PBEsol gives tetragonal Cu2InMnSe4 (space group I-42m, #121) a lowest q = 0 optical phonon frequency ν_opt (minus sign if imaginary) of 57.37 cm-1. r2SCAN predicts that tetragonal FeHgPt2 (space group P4/mmm, #123) (on the lattice of FePt2Zn) has a lowest q = 0 optical phonon frequency ν_opt (minus sign if imaginary) of 96.46 cm-1. rVV10 gives 1T-MoTe2 (space group P-3m1) (on the lattice of VTe2) a lowest q = 0 optical phonon frequency ν_opt (minus sign if imaginary) of 110.5 cm-1. rev-vdW-DF2 predicts that BN (space group P-6m2) (at 1.5 GPa) has a lowest q = 0 optical phonon frequency ν_opt (minus sign if imaginary) of 60.75 cm-1. PBEsol gives tetragonal NbRu2Ti (space group P4/mmm, #123) (+3.6% shear strain between [100] and [001]) a lowest q = 0 optical phonon frequency ν_opt (minus sign if imaginary) of 110.5 cm-1. SevenNet-0 (machine-learned potential) predicts that orthorhombic Ag2BaS4Si (space group I222, #23) (on the lattice of BaAg2SiSe4) has a lowest q = 0 optical phonon frequency ν_opt (minus sign if imaginary) of 25.87 cm-1. HSE06 predicts that tetragonal Ir2Nb2Sr (space group I4/mmm, #139) has a lowest q = 0 optical phonon frequency ν_opt (minus sign if imaginary) of 121.0 cm-1. PET-MAD-S 1.6 (machine-learned potential) gives trigonal Ta5W4 (space group P-3m1, #164) a lowest q = 0 optical phonon frequency ν_opt (minus sign if imaginary) of 73.49 cm-1. r2SCAN gives rock-salt scandium monoselenide (-0.75% biaxial strain in the (110) plane) a lowest q = 0 optical phonon frequency ν_opt (minus sign if imaginary) of 238.1 cm-1. LDA predicts that cubic PtRb2 (space group Fm-3m, #225) has a lowest q = 0 optical phonon frequency ν_opt (minus sign if imaginary) of 74.73 cm-1. r2SCAN gives Ba2TlPCl2 (space group P-6m2) (-0.75% uniaxial strain along [1-100]) a lowest q = 0 optical phonon frequency ν_opt (minus sign if imaginary) of 26.07 cm-1. PBEsol predicts that tetragonal GeO8Zr3 (space group I-42m, #121) has a lowest q = 0 optical phonon frequency ν_opt (minus sign if imaginary) of 135.2 cm-1, an orientation-averaged phonon thermal conductivity at 300 K of 4.404 W/mK, an in-plane (⊥ c) lattice thermal conductivity at 300 K of 4.597 W/mK and an average lattice thermal conductivity of the isotopically pure crystal at 300 K of 4.431 W/mK.